Calculations on MnV2S6 (C2/m) with rVV10 yield a total spin moment per formula unit of 0.86 μB.

With r2SCAN meta-GGA, we obtain for MnNiAl (Imma) a total spin moment per formula unit of 0.00 μB.

With DFT (PBEsol), we obtain for Nb3Tc4In2 (I4/mmm) a total spin moment per formula unit of 0.00 μB.

Calculations on VCrPt4 (Pmmm) with DFT (PBEsol) (remark: another spin order may be lower) yield a total spin moment per formula unit of 0.78 μB.

With r2SCAN meta-GGA, we obtain for TiC (P63/mmc) a total spin moment per formula unit of 0.00 μB.

Calculations on huebnerite MnWO4 with DFT (PBE) yield a total spin moment per formula unit of 0.00 μB.

Calculations on SrRuOsO6 (P312) with r2SCAN meta-GGA yield a total spin moment per formula unit of 0.00 μB.

Calculations on Ni6BC (P21/m) with r2SCAN meta-GGA yield a total spin moment per formula unit of 0.00 μB.